DFT results

formula; space group; functional; result
FeLiP; P4/nmm; r²SCAN+rVV10; cell volume V (6 atoms) 82.80 Å³
Zn2PdTa3; P4/mmm; HSE; "cell volume V 95.86 Å³; number of atoms in the cell 6; volume per atom 15.98 Å³"
Cd2AgMgTe4; Ama2; r²SCAN; cell volume V (Z = 4) 1085 Å³
InZn2Zr3; P4/mmm; HSE; cell volume V (Z = 1) 117.7 Å³